Computed values

DFT (r2SCAN) predicts that monoclinic SrLa₂Ni in C2/m has a quadrupole coupling size (La) of 31.9 MHz, a highest NQR line (La) of 6.37 MHz, a field gradient Vzz (Ni) of 11.0 ×10²¹ V/m², a field gradient's asymmetry (Ni) of 0.54, a quadrupole coupling size (Ni) of 43.2 MHz and a highest NQR line (Ni) of 22.6 MHz.

r2SCAN+rVV10 gives rhombohedral Sn₃Bi₂Sb₆ in R3̄m a unscreened plasma energy of free electrons of 2.91 eV, a least unscreened plasma energy over polarisations of 2.56 eV, a lowest plasmon of 14.66 eV, a plasmonic quality −ε1/ε2 at 633 nm of 1.1, a sunlight absorbed by an opaque piece of 19 % and a daylight through a 10 nm film of 12 %.

DFT (r2SCAN) predicts that monoclinic Gd₆C₃Cl₅ in C2/m (remark: the magnetic order is undecided) has a magnetic moment of 0.00 μB/atom.

r2SCAN with HSE06 band edges predicts that a N substitutional on Se in tetragonal BaSrCu₂Se₂F₂ in P4mm (position 1a, x/a = 0, y/b = 0, z/c = 0.5) has a zero phonon line (electron capture at charge 0) of 1.46 eV, a relaxation energy (electron capture at charge 0) of 0.55 eV, a mean phonon energy (electron capture at charge 0) of 17 meV, a lower bound on the Huang Rhys factor (electron capture at charge 0) of 31.6, a classical barrier to nonradiative capture (electron capture at charge 0) of 0.37 eV and an emission peak if radiative (electron capture at charge 0) of 0.91 eV.

DFT (r2SCAN) gives tetragonal Mg₄TaPd₅ in P4/mmm a resistivity times mean free path along worst axis of 13.3 ×10⁻¹⁶ Ω m².

r2SCAN+rVV10 predicts that monoclinic Rb₂PuTe₃ in C2/m has a mean Bader charge (Rb) of 0.78 e, a mean Bader charge (Pu) of 1.65 e and a mean Bader charge (Te) of -1.07 e.

r2SCAN with HSE06 band edges predicts that antisite Ga on the Si sublattice in monoclinic Ga₄SiO₈ in C2/m (at the allowed chemical potentials that minimize its formation energy) (remark: further charges may be stable) has a formation energy with Fermi level at valence band top (charge -1) of 2.00 eV.

r2SCAN+rVV10 gives monoclinic K₅BaZrAs₄ in Cc a mean Bader charge (K) of 0.75 e, a mean Bader charge (Ba) of 1.31 e, a mean Bader charge (Zr) of 1.62 e and a mean Bader charge (As) of -1.67 e.

r2SCAN + SOC predicts that hole transport in tetragonal Mg₂Ir₅AlB₂ in P4/mbm (remark: The undoped crystal's own electrons and holes change the coefficient by 10 μV/K or more up to 10²¹ per cm³ at 300 K, up to 10²¹ at 600 K and up to 10²¹ at 900 K, and the second set's often at heavier doping and lower temperature too. Those values hang on the overlap, and on giving electrons and holes the same relaxation time. r2SCAN can close a real gap) has a highest power factor over relaxation time (300 K) of 1.4 ×10¹⁰ W/(m K² s), a highest power factor over relaxation time (600 K) of 2.8 ×10¹⁰ W/(m K² s) and a highest power factor over relaxation time (900 K) of 4.7 ×10¹⁰ W/(m K² s).

r2SCAN+rVV10 gives tetragonal tetrapalladium sulfide (001) grown on rhombohedral alumina(112̄3) a shortest distance across of 2.15 Å and an interface dipole of 0.38 eV.

hybrid DFT (HSE06) predicts that a C substitutional on Si adjacent to a P substitutional on Si in β-silicon nitride in P6₃/m (remark: C_Si–P_Si(-5) can rearrange into a lower defect; C_Si–P_Si(-5) has rearranged away from the named sites; the host may rearrange around C_Si–P_Si(-5); C_Si–P_Si(-5) may not be converged; some electrons of C_Si–P_Si(-5) may be the host's own; C_Si(-4) can rearrange into a lower defect; some electrons of C_Si(-4) may be the host's own; C_Si(-4) may not be converged; some electrons of P_Si(-3) may be the host's own) has a binding energy (positive if they attract) (Fermi level at the conduction band's bottom) of -0.51 eV.

r2SCAN and HSE06 gives CaCoOS in P63mc a largest longitudinal e of 0.42 C/m², a largest longitudinal d of 4.9 pC/N, a largest shear d of 8.5 pC/N, a size of hydrostatic d of 2.9 pC/N, a largest longitudinal g of 48.1 mV m/N and a largest thickness coupling k2 of 1.5 %.